First-principles data

Calculations on NaDyPd6O8 [Pm-3] with r²SCAN yield an E_hull of 0.0 meV/atom, a DOS(EF) of 0.14 per eV per atom, a bare electronic specific heat coefficient γ of 5.3 mJ/(mol K²) and a ρ_calc of 8.31 g cm⁻³.

Calculations on SrRhGa4 [Pmma] with r²SCAN yield an E_hull of 41 meV/atom, an E_coh of 3.66 eV/atom, a DOS(EF) of 0.26 per eV per atom, a bare electronic specific heat coefficient γ of 3.66 mJ/(mol K²) and a ρ_calc of 6.71 g cm⁻³.

With r²SCAN, we obtain for MgGaSn4 [P21/c] an E_hull of 207 meV/atom, an E_coh of 2.80 eV/atom, a DOS(EF) of 0.43 per eV per atom, a bare electronic specific heat coefficient γ of 6.06 mJ/(mol K²), a ρ_calc of 6.23 g cm⁻³ and a ΔEf with SOC of 0.138 eV/atom.

Calculations on La8IrAl2 [C2/m] with r²SCAN yield an E_hull of 31 meV/atom, an E_coh of 4.51 eV/atom, a DOS(EF) of 0.90 per eV per atom, a bare electronic specific heat coefficient γ of 23.2 mJ/(mol K²), a ρ_calc of 6.70 g cm⁻³ and a ΔEf with SOC of -0.344 eV/atom.